Simulation summary

## InGaAs2(112) [zincblende (110)] deposited on AlInAs2(100) [zincblende (110)], coincidence cell 3
r2SCAN+rVV10 results
remark: not checked against measurements
valence offset (film less substrate): 0.23 eV
conduction offset (film less substrate): -0.66 eV

## InP(110) deposited on Dy2O3(110)
r2SCAN+rVV10 with HSE06 band edges results
remark: 4f levels left out
valence offset (film less substrate): 1.89 eV
conduction offset (film less substrate): -2.22 eV

## Ba2ZnO3(001) deposited on tetragonal PbTiO3(100)
r2SCAN+rVV10 with HSE06 band edges results
valence offset (film less substrate): -0.861 eV
conduction offset (film less substrate): 0.751 eV

## AlP(110) deposited on CuGaSe2(110), coincidence cell 2
r2SCAN+rVV10 with dielectric-dependent hybrid r2SCAN band edges results
remark: this method missed its lab check
valence offset (film less substrate): -0.88 eV
conduction offset (film less substrate): 0.35 eV

## Fe2O3(01-12) deposited on Si(110)
r2SCAN+rVV10 with HSE06 band edges results
valence offset (film less substrate): -1.94 eV
conduction offset (film less substrate): 0.385 eV

## AlInP2(100) [zincblende (110)] deposited on GaP(110)
r2SCAN+rVV10 with HSE06 band edges results
remark: not checked against measurements
valence offset (film less substrate): -0.06 eV
conduction offset (film less substrate): -0.08 eV

## InSe(0001) [P63/mmc] deposited on NaInSe2(10-11), coincidence cell 2
r2SCAN+rVV10 with HSE06 band edges results
valence offset (film less substrate): -0.123 eV
conduction offset (film less substrate): -0.782 eV

## ZnO(11-20) deposited on cubic ZnS(100)
r2SCAN+rVV10 with HSE06 band edges results
valence offset (film less substrate): -0.464 eV
conduction offset (film less substrate): -1.35 eV
experiment: the interface of ZnS with ZnO: valence band offset = 1.7 eV (ZnS's edge is the higher, film, 298 K, UPS), conduction band offset = 2.15 eV (ZnS's edge is the higher, film, derived from measured valence band offset and bandgap difference, UPS plus bandgaps)

## SrO(100) deposited on CdP2(100)
r2SCAN+rVV10 with HSE06 band edges results
valence offset (film less substrate): -1.86 eV
conduction offset (film less substrate): 0.801 eV

## BAsO4(100) deposited on InSb(100), coincidence cell 2
r2SCAN+rVV10 with HSE06 band edges results
valence offset (film less substrate): -5.44 eV
conduction offset (film less substrate): 1.21 eV

## P63/mmc MoS2(0001) on C2/m AlWO4(20-1)
r2SCAN+rVV10 with HSE06 band edges results
valence offset (film less substrate): 1.68 eV
conduction offset (film less substrate): 0.79 eV

## LaYO3(001) deposited on GaSb(110)
r2SCAN+rVV10 with HSE06 band edges results
valence offset (film less substrate): -3.01 eV
conduction offset (film less substrate): 2.73 eV

## I-42d AgGaTe2(110) on C2/m SrBi2O4(100)
r2SCAN+rVV10 with HSE06 band edges results
valence offset (film less substrate): 2.22 eV
conduction offset (film less substrate): -0.26 eV

## tetragonal GeO2(101) deposited on Ba2TiSi2O8(100)
r2SCAN+rVV10 with HSE06 band edges results
valence offset (film less substrate): 1.06 eV
conduction offset (film less substrate): -1.06 eV

## AgCl(100) deposited on MgB7(010)
r2SCAN+rVV10 with HSE06 band edges results
valence offset (film less substrate): -1.20 eV
conduction offset (film less substrate): -0.993 eV

## BaZnOS(010) deposited on orthorhombic BaTiO3(100)
r2SCAN+rVV10 with HSE06 band edges results
valence offset (film less substrate): 0.86 eV
conduction offset (film less substrate): 0.73 eV

## CsBr(110) deposited on Tl2O(0001)
r2SCAN+rVV10 with HSE06 band edges results
valence offset (film less substrate): -1.57 eV
conduction offset (film less substrate): 3.03 eV

## Ca2SiO4(100) deposited on RbTbSe2(10-11)
r2SCAN+rVV10 with HSE06 band edges results
remark: 4f levels left out
valence offset (film less substrate): -0.96 eV
conduction offset (film less substrate): 2.44 eV

## Fm-3m CaS(100) on I-42m Ag2ZnSnS4(001)
r2SCAN+rVV10 with HSE06 band edges results
valence offset (film less substrate): -0.30 eV
conduction offset (film less substrate): 1.77 eV

## hexagonal CdSe(11-20) deposited on Mg2Sn(110), coincidence cell 3
r2SCAN+rVV10 with HSE06 band edges results
valence offset (film less substrate): -1.70 eV
conduction offset (film less substrate): -0.286 eV

## InAs(110) deposited on cubic ZrO2(110)
r2SCAN+rVV10 with HSE06 band edges results
valence offset (film less substrate): 2.86 eV
conduction offset (film less substrate): -1.84 eV

## ZnSnAs2(110) deposited on CdGeAs2(110)
HSE results
remark: not checked against measurements
valence offset (film less substrate): 0.05 eV
conduction offset (film less substrate): 0.25 eV

## ZnTe(110) deposited on cubic CdSe(110)
HSE results
valence offset (film less substrate): 0.89 eV
experiment: the interface of ZnTe with CdSe: valence band offset = 0.7 eV (ZnTe's edge is the higher, derived from conduction offset and gaps)

## BaWO4(001) deposited on Si(100)
r2SCAN+rVV10 with HSE06 band edges results
valence offset (film less substrate): -4.52 eV
conduction offset (film less substrate): 0.58 eV

## Fm-3m BaSe(100) on Fm-3m Rb2S(111)
r2SCAN+rVV10 with HSE06 band edges results
valence offset (film less substrate): 0.24 eV
conduction offset (film less substrate): -0.05 eV

## CuBr(100) deposited on GaP(100), coincidence cell 2
HSE results
remark: not checked against measurements
valence offset (film less substrate): 0.59 eV
conduction offset (film less substrate): 0.55 eV

## cubic CdS(110) deposited on tetragonal BaTiO3(100)
r2SCAN+rVV10 with HSE06 band edges results
valence offset (film less substrate): 1.56 eV
conduction offset (film less substrate): 0.386 eV

## LiZnP(110) deposited on Ga7Te10(01-12)
r2SCAN+rVV10 with HSE06 band edges results
valence offset (film less substrate): -0.171 eV
conduction offset (film less substrate): 0.194 eV

## AlInP2(100) [zincblende (110)] deposited on hexagonal BN(0001)
r2SCAN+rVV10 with HSE06 band edges results
valence offset (film less substrate): 1.22 eV
conduction offset (film less substrate): -2.11 eV

## CaCrO4(101) deposited on PtAs2(110)
r2SCAN+rVV10 with HSE06 band edges results
valence offset (film less substrate): -2.81 eV

## ZnCr2O4(100) deposited on tetragonal BaTiO3(100)
r2SCAN+rVV10 with HSE06 band edges results
valence offset (film less substrate): 0.559 eV
conduction offset (film less substrate): 1.53 eV

## F-43m CdS(110) on R-3m RbTmS2(10-14)
r2SCAN+rVV10 with HSE06 band edges results
remark: 4f levels left out
valence offset (film less substrate): -0.00804 eV
conduction offset (film less substrate): -1.08 eV